Calculated properties

Pb2Si3CGe4 (R3m) by GGA-PBEsol → volume of the conventional unit cell (hexagonal axes, 30 atoms) 670.6 Å³, volume per atom 22.36 Å³
ScInAlN3 (C2/c, no. 15) by PET-OMat-S (machine-learned potential) → volume of the conventional unit cell 265.7 Å³, number of atoms in the cell 24
V2NbN3 (P-3m1) by GGA-PBEsol → volume of the conventional unit cell (6 atoms) 54.84 Å³
Na4MgSi2Se6 (C2, no. 5) by r²SCAN → volume of the conventional unit cell 612.6 Å³, number of atoms in the cell 26